Computed values

Compound	Space group	Method	CIELAB lightness L*	a* coordinate in CIELAB color space	CIELAB b*	C*ab
Zr3Cu2In3	P-62m	r²SCAN	78	-2	5	6
intermetallic RhPdSn2	Pmc21, #26	r²SCAN	79	0.00	4	4
lanthanum ruthenium copper nitride (La2RuCuN)	P4/mmm, #123	r²SCAN	80	-2	12	12
intermetallic Dy2Ni2Sn	P4/mbm, #127	r²SCAN	78	3	1	3
intermetallic Ti2Co2Pt	P4/mbm, #127	r²SCAN	78	1	-3	3
intermetallic SrNi4Sn2	I4/mcm, #140	r²SCAN	69	2	3	4
scandium rhodium iridium boride (Sc2Rh4Ir2B)	I4/mmm, #139	r²SCAN	75	-1	-7	7
intermetallic Ba2Pd4AlSn	P-3m1, #164	r²SCAN	73	2	0.00	2